| compound | space group | functional | remark | result |
|---|---|---|---|---|
| triclinic FeAl2Se3S | P1, triclinic | r²SCAN | - | constant-volume heat capacity at 50 K 46.2 J/(mol K); constant-volume heat capacity at 100 K 93.1 J/(mol K); constant-volume heat capacity at 200 K 140.0 J/(mol K); constant-volume heat capacity at 298 K 156.8 J/(mol K); constant-volume heat capacity at 600 K 169.4 J/(mol K); constant-volume heat capacity at 1000 K 172.9 J/(mol K) |
| BaRhGe | P4/nmm | r2SCAN+rVV10 | - | E_hull 0.0 meV atom⁻¹; cohesive energy per atom 4.80 eV atom⁻¹; N(EF) 0.43 per eV per atom; unrenormalised electronic heat capacity coefficient 3.06 mJ/(mol K²); mass per unit volume 6.14 g/cc |
| hexagonal SrPd2Zn3 | P6/mmm, hexagonal | r2SCAN+rVV10, harmonic | - | upper edge divided by lower edge of the lowest-frequency gap in the r2SCAN phonon spectrum (set to 1 without a gap) 1; zero-point energy EZP from r2SCAN phonons 23.7 meV atom⁻¹; vibrational entropy S_vib at 298 K (r2SCAN) 235.2 J/(mol K) |
| tetragonal SrAgAlSn2 | I-4m2, tetragonal | r²SCAN | - | E_hull 68 meV atom⁻¹; cohesive energy per atom 3.27 eV atom⁻¹; N(EF) 0.29 per eV per atom; unrenormalised electronic heat capacity coefficient 3.40 mJ/(mol K²); mass per unit volume 5.89 g/cc; formation energy E_f calculated with spin–orbit coupling (SOC) -0.312 eV atom⁻¹ |
| hexagonal Y2IrAl3 | P63/mmc, hexagonal | r²SCAN | - | E_hull 0.0 meV atom⁻¹; cohesive energy per atom 5.19 eV atom⁻¹; N(EF) 0.32 per eV per atom; unrenormalised electronic heat capacity coefficient 4.56 mJ/(mol K²); mass per unit volume 6.54 g/cc; formation energy E_f calculated with spin–orbit coupling (SOC) -0.831 eV atom⁻¹ |
| orthorhombic ScHfCu10 | Pmmm, orthorhombic | r²SCAN | - | E_hull 68 meV atom⁻¹; cohesive energy per atom 4.19 eV atom⁻¹; N(EF) 0.66 per eV per atom; unrenormalised electronic heat capacity coefficient 18.6 mJ/(mol K²); mass per unit volume 8.77 g/cc; formation energy E_f calculated with spin–orbit coupling (SOC) -0.082 eV atom⁻¹ |
| rhombohedral TiVO3 | R-3, rhombohedral | r2SCAN+U | - | vibrational entropy S_vib at T = 50 K 2.0 J/(mol K); vibrational entropy S_vib at T = 100 K 12.5 J/(mol K); vibrational entropy S_vib at T = 200 K 47.0 J/(mol K); vibrational entropy S_vib at T = 298 K 80.0 J/(mol K); vibrational entropy S_vib at T = 600 K 154.5 J/(mol K); vibrational entropy S_vib at T = 1000 K 215.0 J/(mol K) |
| Cd3BeS4 | P-43m | r²SCAN | - | vibrational entropy S_vib at T = 50 K 36.8 J/(mol K); vibrational entropy S_vib at T = 100 K 89.6 J/(mol K); vibrational entropy S_vib at T = 200 K 180.8 J/(mol K); vibrational entropy S_vib at T = 298 K 248.0 J/(mol K); vibrational entropy S_vib at T = 600 K 378.4 J/(mol K); vibrational entropy S_vib at T = 1000 K 478.4 J/(mol K) |
| cubic MgScPtAu | F-43m, cubic | PET-OMAD-S (machine-learned potential) | - | lowest zone-center optical phonon frequency (negative if imaginary) 66.82 cm-1; orientation-averaged linear thermal expansion coefficient αL(300 K) 15.58 ppm/K; Grüneisen parameter at 300 K 2.371; heat capacity at constant pressure (300 K) 97.60 J/(mol K); S(298.15 K) 159.32 J/(mol K) |
| orthorhombic LaCuGe3 | Cmmm, orthorhombic | r²SCAN | - | E_hull 58 meV atom⁻¹; cohesive energy per atom 4.38 eV atom⁻¹; N(EF) 0.30 per eV per atom; unrenormalised electronic heat capacity coefficient 3.55 mJ/(mol K²); mass per unit volume 6.93 g/cc |
| orthorhombic LaRh3Sb | Imma, orthorhombic | r²SCAN | - | E_hull 78 meV atom⁻¹; cohesive energy per atom 5.20 eV atom⁻¹; N(EF) 0.46 per eV per atom; unrenormalised electronic heat capacity coefficient 5.40 mJ/(mol K²); mass per unit volume 9.74 g/cc; formation energy E_f calculated with spin–orbit coupling (SOC) -0.632 eV atom⁻¹ |
| tetragonal Ba2Pd4GeSb3 | P-4m2, tetragonal | r²SCAN | - | E_hull 16 meV atom⁻¹; cohesive energy per atom 4.02 eV atom⁻¹; N(EF) 0.52 per eV per atom; unrenormalised electronic heat capacity coefficient 12.4 mJ/(mol K²); mass per unit volume 7.97 g/cc; formation energy E_f calculated with spin–orbit coupling (SOC) -0.816 eV atom⁻¹ |
| tetragonal Zr2Co2In | P4/mbm, tetragonal | r²SCAN | - | isobaric heat capacity at 300 K 122.5 J/(mol K); specific heat c at T = 300 K 0.295 kJ/(kg K); Cel 2.5 J/(mol K) |
| orthorhombic Ti4AuIn | Cmmm, orthorhombic | r²SCAN | - | E_hull 56 meV atom⁻¹; cohesive energy per atom 4.38 eV atom⁻¹; N(EF) 0.63 per eV per atom; unrenormalised electronic heat capacity coefficient 9.00 mJ/(mol K²); mass per unit volume 7.92 g/cc; formation energy E_f calculated with spin–orbit coupling (SOC) -0.303 eV atom⁻¹ |
| monoclinic Mn2Ni2Co | Cm, monoclinic | PBEsol+DMFT | - | Sommerfeld coefficient γ 51.40 mJ/(mol K²) |
| monoclinic AgOF2 | C2, monoclinic | r2SCAN+rVV10 | - | constant-volume heat capacity at 50 K 30.4 J/(mol K); constant-volume heat capacity at 100 K 54.4 J/(mol K); constant-volume heat capacity at 200 K 78.0 J/(mol K); constant-volume heat capacity at 298 K 86.4 J/(mol K); constant-volume heat capacity at 600 K 94.4 J/(mol K); constant-volume heat capacity at 1000 K 97.6 J/(mol K) |
| tetragonal NdAu2Al2 | P4/nmm, tetragonal | r²SCAN | 4f levels left out | E_hull 0.0 meV atom⁻¹; N(EF) 0.46 per eV per atom; unrenormalised electronic heat capacity coefficient 5.40 mJ/(mol K²); mass per unit volume 9.75 g/cc; formation energy E_f calculated with spin–orbit coupling (SOC) -0.824 eV atom⁻¹ |
| orthorhombic Gd2TiO5 | - | a learned potential, harmonic, at constant volume, without any electrons' part, on a structure that the potential relaxed and DFT didn't | - | harmonic phonon heat capacity at 298 K calculated with a machine-learned potential 155.2 J/(mol K) |
| Hf2V4Fe3C3 | C2/c | r²SCAN | - | E_hull 57 meV atom⁻¹; cohesive energy per atom 6.19 eV atom⁻¹; N(EF) 0.55 per eV per atom; unrenormalised electronic heat capacity coefficient 15.5 mJ/(mol K²); mass per unit volume 8.71 g/cc; formation energy E_f calculated with spin–orbit coupling (SOC) -0.499 eV atom⁻¹ |
| Hf7Si | Fmmm | PET-MAD, harmonic, on a structure that the potential relaxed and DFT didn't | - | upper-to-lower edge frequency ratio of the lowest phonon band gap (machine-learning potential, 1 if no gap) 1.6; ZPE (MLIP) 25.0 meV atom⁻¹; MLIP vibrational entropy S_vib at 298 K 317.6 J/(mol K) |
| SrAuZn2Sn | Imm2 | r²SCAN | - | E_hull 59 meV atom⁻¹; cohesive energy per atom 2.75 eV atom⁻¹; N(EF) 0.41 per eV per atom; unrenormalised electronic heat capacity coefficient 4.85 mJ/(mol K²); mass per unit volume 7.93 g/cc; formation energy E_f calculated with spin–orbit coupling (SOC) -0.472 eV atom⁻¹ |
| orthorhombic ErPdGa | Pnma, orthorhombic | r²SCAN | - | E_hull 0.0 meV atom⁻¹; N(EF) 0.52 per eV per atom; unrenormalised electronic heat capacity coefficient 3.69 mJ/(mol K²); mass per unit volume 10 g/cc |
| La3Pd5Ge | Imma | r²SCAN | - | E_hull 27 meV atom⁻¹; cohesive energy per atom 4.91 eV atom⁻¹; N(EF) 0.45 per eV per atom; unrenormalised electronic heat capacity coefficient 9.45 mJ/(mol K²); mass per unit volume 8.82 g/cc |
| tetragonal MgInGaTe4 | I-4, tetragonal | r2SCAN+rVV10 | - | vibrational entropy S_vib at T = 50 K 56.0 J/(mol K); vibrational entropy S_vib at T = 100 K 128.1 J/(mol K); vibrational entropy S_vib at T = 200 K 229.6 J/(mol K); vibrational entropy S_vib at T = 298 K 294.7 J/(mol K); vibrational entropy S_vib at T = 600 K 414.4 J/(mol K); vibrational entropy S_vib at T = 1000 K 502.6 J/(mol K) |
| orthorhombic Ba6MgCu2 | Immm, orthorhombic | r²SCAN | - | E_hull 52 meV atom⁻¹; cohesive energy per atom 2.40 eV atom⁻¹; N(EF) 0.69 per eV per atom; unrenormalised electronic heat capacity coefficient 14.76 mJ/(mol K²); mass per unit volume 4.11 g/cc |
| hexagonal TiVAs | P-62m, hexagonal | PBEsol+DMFT | - | Sommerfeld coefficient γ 20.244 mJ/(mol K²) |
| rhombohedral Sc4IrAg3 | R-3m, rhombohedral | r²SCAN | - | E_hull 6 meV atom⁻¹; cohesive energy per atom 4.48 eV atom⁻¹; N(EF) 0.71 per eV per atom; unrenormalised electronic heat capacity coefficient 13.44 mJ/(mol K²); mass per unit volume 7.61 g/cc; formation energy E_f calculated with spin–orbit coupling (SOC) -0.500 eV atom⁻¹ |
| tetragonal Ta2NbPd | P4/mmm, tetragonal | r²SCAN | - | E_hull 83 meV atom⁻¹; cohesive energy per atom 6.74 eV atom⁻¹; N(EF) 0.93 per eV per atom; unrenormalised electronic heat capacity coefficient 8.80 mJ/(mol K²); mass per unit volume 13.54 g/cc; formation energy E_f calculated with spin–orbit coupling (SOC) -0.127 eV atom⁻¹ |
| tetragonal SrRh2SiAs | I4mm, tetragonal | PBEsol+DMFT | - | Sommerfeld coefficient γ 7.390 mJ/(mol K²) |
| tetragonal Hf2NbTe2 | I4/mmm, tetragonal | PBEsol+DMFT | - | Sommerfeld coefficient γ 5.845 mJ/(mol K²) |
| orthorhombic TiNb2TaC4 | Pmmm, orthorhombic | PBEsol+DMFT | - | Sommerfeld coefficient γ 7.512 mJ/(mol K²) |
| cubic KBaPdTaO6 | F-43m, cubic | r2SCAN+rVV10, harmonic | - | upper edge divided by lower edge of the lowest-frequency gap in the r2SCAN phonon spectrum (set to 1 without a gap) 1.23; zero-point energy EZP from r2SCAN phonons 60.4 meV atom⁻¹; vibrational entropy S_vib at 298 K (r2SCAN) 210 J/(mol K) |